Computed values

Calculations on BiHgNa3 (space group R3m) with Meep, on r2SCAN+rVV10 with the gap of HSE06 yield a dense L/S contrast of the mask of 95.0 % and a two-pitch best-focus delta of the mask of 18.2 nm.